DFT results

In₂AuCuZr₂ (P4̄m2, no. 115) / MACE-MPA-0 (machine-learned potential) / energy of mixing ΔE_mix (reference states: ZrAuIn and ZrCuIn, both in space group F4̄3m) 7.972 meV atom⁻¹